Compound; Space group; Theory; C_V at 50 K [J/(mol K)]; C_V at 100 K [J/(mol K)]; C_V at 200 K [J/(mol K)]; C_V at 298 K [J/(mol K)]; C_V at 600 K [J/(mol K)]; C_V at 1000 K [J/(mol K)]
SnV4S8; F-43m; r2SCAN meta-GGA; 49; 144; 250; 286; 315; 321